DFT results

[HSE06] cubic calcium scandium ruthenium oxide Ca2ScRuO6 (Fm-3m, cubic) (remark: not the ground state; without LO-TO splitting): highest zone-center phonon frequency = 895 cm-1
[r²SCAN] cubic tin vanadium oxide SnV2O7 (Pa-3, cubic): energy above hull = 0.0 meV/atom, cohesive energy = 5.54 eV/atom, density = 3.27 g/cm³, formation energy with spin-orbit coupling = -2.293 eV/atom
[r²SCAN] trigonal barium magnesium chromium oxide BaMgCr2O8 (P-3m1, trigonal): hole Frohlich coupling = 7.04, mean longitudinal polar phonon = 39 meV
[r2SCAN+rVV10] hexagonal Be (0001)/monoclinic Ga2Se3 (010) junction: shortest distance across = 2.30 Å, interface dipole = 1.00 eV
[r²SCAN] triclinic Mg6VMn3Fe5H30 (P1, triclinic): density = 3.50 g/cm³, energy above competing phases = 23 meV/atom, cohesive energy = 2.84 eV/atom
[PBEsol] hexagonal intermetallic CrRu5 (P-62m, hexagonal): volume = 13.0 Å³/atom
[r2SCAN+rVV10] YSc2Sb (Cmcm): field gradient Vzz (Y) = -4.30 ×10²¹ V/m², field gradient's asymmetry (Y) = 0.04, field gradient Vzz (Sb) = 1.52 ×10²¹ V/m², field gradient's asymmetry (Sb) = 0.60, quadrupole coupling size (Sb) = 19.9 MHz, highest NQR line (Sb) = 5.63 MHz
[LDA] cubic lanthanum gallium germanide La2GaGe (Fm-3m, cubic): density of states within about 0.2 eV of the Fermi level = 0.734 states/eV per atom, mean Fermi velocity = 4.205 10⁵ m/s